{"formula": "KHBr2", "sg": "I4/mcm", "xc": "optB88-vdW", "heat of formation [eV/atom]": -1.5}
{"formula": "Cd3In2Se6", "sg": "R3", "xc": "r2SCAN+rVV10", "ρ [g/cc]": 5.46, "E_hull (compound itself excluded from the hull) [meV per atom]": 21, "cohesive energy per atom [eV/atom]": 3.01}